With r²SCAN+SOC, we obtain for electrons in tetragonal ordered Cd0.5Zn0.5Se in I-42d, No. 122 a thermopower S with 1e+18 carriers/cm³ at 300 K of -218 μV/K and a thermopower S with 1e+19 carriers/cm³ at 300 K of -74 μV/K. Calculations on holes in monoclinic V4Nb3TaO20 in Pm, No. 6 with r²SCAN+SOC yield a thermopower S with 1e+18 carriers/cm³ at 300 K of 683 μV/K, a thermopower S with 1e+19 carriers/cm³ at 300 K of 484 μV/K, a thermopower S with 1e+20 carriers/cm³ at 300 K of 288 μV/K and a thermopower S with 1e+21 carriers/cm³ at 300 K of 106 μV/K. Calculations on electrons in rhombohedral Sn2SrAs2 in R-3m, No. 166 with r²SCAN+SOC (remark: The undoped crystal's own electrons and holes change the coefficient by 10 μV/K or more up to 10¹⁹ per cm³ at 300 K, up to 10²⁰ at 600 K and up to 10²⁰ at 900 K, and the second set's often at heavier doping and lower temperature too. Those values hang on the gap, and on giving electrons and holes the same relaxation time. r2SCAN usually makes a gap too narrow. HSE06 gives these bands a gap of 0.03 eV) yield a thermopower S with 1e+18 carriers/cm³ at 300 K of -134 μV/K, a thermopower S with 1e+19 carriers/cm³ at 300 K of -250 μV/K, a thermopower S with 1e+20 carriers/cm³ at 300 K of -152 μV/K and a thermopower S with 1e+21 carriers/cm³ at 300 K of -35 μV/K. Calculations on holes in tetragonal Bi4Ba8H2O in I4/mmm, No. 139 with r²SCAN+SOC (remark: The undoped crystal's own electrons and holes change the coefficient by 10 μV/K or more up to 10¹⁸ per cm³ at 600 K and up to 10¹⁹ at 900 K, and the second set's often at heavier doping and lower temperature too. Those values hang on the gap, and on giving electrons and holes the same relaxation time. r2SCAN usually makes a gap too narrow) yield a thermopower S with 1e+18 carriers/cm³ at 300 K of 344 μV/K, a thermopower S with 1e+19 carriers/cm³ at 300 K of 161 μV/K and a thermopower S with 1e+20 carriers/cm³ at 300 K of 53 μV/K. With r²SCAN+SOC, we obtain for electrons in orthorhombic PdCa2BaO5 in Immm, No. 71 (remark: The undoped crystal's own electrons and holes change the coefficient by 10 μV/K or more up to 10²⁰ per cm³ at 300 K, up to 10²⁰ at 600 K and up to 10²⁰ at 900 K, and the second set's often at heavier doping and lower temperature too. Those values hang on the overlap, and on giving electrons and holes the same relaxation time. r2SCAN can close a real gap. HSE06 gives these bands a gap of 1.29 eV) a thermopower S with 1e+18 carriers/cm³ at 300 K of -93 μV/K, a thermopower S with 1e+19 carriers/cm³ at 300 K of -98 μV/K, a thermopower S with 1e+20 carriers/cm³ at 300 K of -122 μV/K and a thermopower S with 1e+21 carriers/cm³ at 300 K of -45 μV/K. Calculations on electrons in orthorhombic CuYCaS3 in Cmcm, No. 63 with r²SCAN+SOC yield a thermopower S with 1e+18 carriers/cm³ at 300 K of -481 μV/K, a thermopower S with 1e+19 carriers/cm³ at 300 K of -285 μV/K, a thermopower S with 1e+20 carriers/cm³ at 300 K of -112 μV/K and a thermopower S with 1e+21 carriers/cm³ at 300 K of -27 μV/K. Calculations on holes in BaSrZn2F8 in I-4 with HSE06+SOC yield a thermopower S with 1e+18 carriers/cm³ at 300 K of 639 μV/K, a thermopower S with 1e+19 carriers/cm³ at 300 K of 442 μV/K, a thermopower S with 1e+20 carriers/cm³ at 300 K of 250 μV/K and a thermopower S with 1e+21 carriers/cm³ at 300 K of 94 μV/K. With HSE06+SOC, we obtain for holes in monoclinic KSbB2O6 in Cc, No. 9 a thermopower S with 1e+18 carriers/cm³ at 300 K of 708 μV/K, a thermopower S with 1e+19 carriers/cm³ at 300 K of 510 μV/K, a thermopower S with 1e+20 carriers/cm³ at 300 K of 315 μV/K and a thermopower S with 1e+21 carriers/cm³ at 300 K of 136 μV/K. With r²SCAN+SOC, we obtain for electrons in hexagonal Ag2Ba2SbP in P-6m2, No. 187 (remark: The undoped crystal's own electrons and holes change the coefficient by 10 μV/K or more up to 10¹⁸ per cm³ at 300 K, up to 10²⁰ at 600 K and up to 10²⁰ at 900 K, and the second set's often at heavier doping and lower temperature too. Those values, of which some even have their sign reversed, hang on the gap, and on giving electrons and holes the same relaxation time. r2SCAN usually makes a gap too narrow. HSE06 gives these bands a gap of 0.38 eV) a thermopower S with 1e+18 carriers/cm³ at 300 K of -169 μV/K, a thermopower S with 1e+19 carriers/cm³ at 300 K of -308 μV/K, a thermopower S with 1e+20 carriers/cm³ at 300 K of -144 μV/K and a thermopower S with 1e+21 carriers/cm³ at 300 K of -60 μV/K. With r²SCAN+SOC, we obtain for electrons in monoclinic C10H8AgN3O2 in P2/c, No. 13 (remark: The undoped crystal's own electrons and holes change the coefficient by 10 μV/K or more up to 10¹⁹ per cm³ at 900 K, and the second set's often at heavier doping and lower temperature too. Those values hang on the gap, and on giving electrons and holes the same relaxation time. r2SCAN usually makes a gap too narrow. HSE06 gives these bands a gap of 2.16 eV) a thermopower S with 1e+18 carriers/cm³ at 300 K of -675 μV/K, a thermopower S with 1e+19 carriers/cm³ at 300 K of -476 μV/K, a thermopower S with 1e+20 carriers/cm³ at 300 K of -280 μV/K and a thermopower S with 1e+21 carriers/cm³ at 300 K of -92 μV/K. With r²SCAN+SOC, we obtain for holes in monoclinic SnCaSiO5 in C2/c, No. 15 a thermopower S with 1e+18 carriers/cm³ at 300 K of 713 μV/K, a thermopower S with 1e+19 carriers/cm³ at 300 K of 514 μV/K, a thermopower S with 1e+20 carriers/cm³ at 300 K of 317 μV/K and a thermopower S with 1e+21 carriers/cm³ at 300 K of 127 μV/K. With HSE06+SOC, we obtain for holes in monoclinic Bi3AsTe3 in P21/m, No. 11 a thermopower S with 1e+18 carriers/cm³ at 300 K of -66 μV/K, a thermopower S with 1e+19 carriers/cm³ at 300 K of -55 μV/K, a thermopower S with 1e+20 carriers/cm³ at 300 K of 47 μV/K and a thermopower S with 1e+21 carriers/cm³ at 300 K of 50 μV/K.